Calculated properties

According to HSE06 with spin-orbit coupling where it matters, over all directions, PrZrO$_2$N (P2$_1$/c, No. 14) (remark: without spin-orbit coupling) has an electron effective mass of 0.73 m_e.
According to r2SCAN, the Fe-Ru-Pd compound FeRuPd$_2$ (I4/mmm, No. 139) has a magnetization M of 1.48 μB per atom.